Computed values

We ran r2SCAN+U on the (100) face of barium dysprosium nickel oxide BaDy2NiO5 (Immm) (terminated by BaDy2NiO5 over BaDy2NiO5, from the bulk band edges) (remark: 4f levels left out) and found that its surface EA is 1.29 eV.
We ran rVV10 on a sheet of NpO2F2 (R-3m) (1 layer) and found that its surface EA is 7.14 eV.
When the (001) face of Ag2Pd(SO4)2 (P-1) (terminated by O over AgO, from the bulk band edges) is calculated with DFT (r2SCAN), the surface EA is 4.76 eV.
When the (001) face of Sr2Ca2P2O (I4/mmm) (terminated by Sr over P, from the bulk band edges) is calculated with hybrid DFT (HSE06), the surface EA is 1.39 eV.